## Hg4CdSe3Te2 in Imm2, no. 44
r²SCAN+rVV10 results
unit cell volume (20 atoms): 623.6 Å³
volume per atom: 31.18 Å³